LaAc5P6 (C2/m)
functional: r2SCAN+rVV10
5d orbital population per La atom (occupied states): 1.8
4f orbital population per La atom (occupied states): 0.2
VBM-referenced center of mass of the occupied La 4f partial DOS: -0.92 eV
6d orbital population per Ac atom (occupied states): 1.9
5f orbital population per Ac atom (occupied states): 0.4
VBM-referenced center of mass of the occupied Ac 5f partial DOS: -2.20 eV

CaMg2AsP (P3m1)
functional: DFT (r2SCAN)
remark: signs depend on the cell's orientation
SHG coefficient d33: -7.30 pm/V
SHG coefficient d31: -1.77 pm/V
SHG coefficient d22: 1.43 pm/V

SrB2O4 (Pbcn), electrons
functional: r2SCAN with spin–orbit coupling
maximum PF/τ at 300 K: 3.1 ×10¹⁰ W/(m K² s)
maximum PF/τ at 600 K: 9.0 ×10¹⁰ W/(m K² s)
maximum PF/τ at 900 K: 15 ×10¹⁰ W/(m K² s)

ZnAg₂SiTe₄ (I4̄, #82), Ag_{Zn} defect, in the growth that favours it most
functional: r2SCAN+rVV10 with HSE06 band edges
defect formation energy ΔHD,q (q = 0, EF = EV): 0.63 eV
defect formation energy ΔHD,q (q = -1, EF = EV): 0.73 eV